Calculations on orthorhombic indium gallium aluminum antimonide In2Ga2AlSb5 (C222) with GGA-PBEsol (remark: doubtful: it relaxed to a cell whose proportions differ from the given one's by over 8%) yield a volume of the conventional unit cell (40 atoms) of 1242 Å³.
Calculations on tetragonal magnesium sulfate (MgSO4) (I-4) with MACE-MPA-0 (machine-learned potential) yield a cell volume (Z = 2) of 214.5 Å³.